DFT results

## Bi3SbTe6 [Pm, No. 6]
r2SCAN+D3(BJ) results
calculated direct band gap: 0.593 eV

## MgBeTe2 [I-42d, No. 122]
DFT-HSE06 results
calculated minimum direct band gap: 2.86 eV
calculated E_gap with SO coupling: 2.58 eV
density: 4.36 g/cm³
energy above the lowest-energy combination of other phases: 39 meV per atom

## Sc4Se4S [I4/m, No. 87]
r2SCAN, from the optical spectrum results
intraband plasma frequency: 3.66 eV

## palladium ditelluride [Pa-3, No. 205]
DFT-PBEsol results
formation energy per atom: -0.3 eV per atom
experimental value: PdTe2 (P-3m1): formation enthalpy = -75.75 kJ/mol (298.15 K, solution calorimetry)

## GeSSe [P3m1, No. 156], sheet, 1 layer thick
DFT (LDA) results
cleaving energy: 0.2 J/m^2

## Tl2MgF4 [I4/mmm]
r2SCAN+rVV10 results
mean atomic volume: 16 Å³/atom

## PdAl [P213]
EAM (force field) results
mean atomic volume: 16 Å³/atom

## K2HfAs6O12 [P2_1/c, No. 14], temperature: 300
Boltzmann equation in PET-MAD, on a structure that the potential relaxed and DFT didn't results
coherence (tunnelling) conductivity normalised to total κ_L at 300 K (BTE, MLIP force constants): 48 %
4ph share of the total scattering rate of heat-carrying phonons at 300 K (phonon BTE with an ML potential): 13 %
cutoff MFP giving half of the total lattice thermal conductivity at 300 K by the BTE with a machine-learned force field: 6.6 nm